First-principles data

We ran r2SCAN meta-GGA on orthorhombic Na₄AuTl in Fmmm and found that its total magnetic moment is 0.00 μB per formula unit.
When orthorhombic La4310 in Cmce is calculated with vdW-DF-cx, the total magnetic moment is 0.00 μB per formula unit.
We ran optPBE-vdW on MnFe2Si in P42/mmc and found that its total magnetic moment is 3.01 μB per formula unit.
We ran r2SCAN meta-GGA on orthorhombic Ba₂Ni₂CuN₂ in Cmce and found that its total magnetic moment is 0.00 μB per formula unit.
When tetragonal V₄O₅ in I4/m is calculated with r2SCAN+U, the total magnetic moment is 0.00 μB per formula unit.
We ran GGA-PBEsol on tetragonal ZrTi₂CuCd₂ in I4/mmm (remark: another spin order may be lower) and found that its total magnetic moment is 0.70 μB per formula unit.
When cubic MgNi₃Ir₄O₁₂ in Im3̄ is calculated with PBE+U (remark: another spin order may be lower), the total magnetic moment is 8.04 μB per formula unit.
When monoclinic TlAsS₂ in P2₁/c is calculated with r2SCAN meta-GGA, the total magnetic moment is 0.00 μB per formula unit.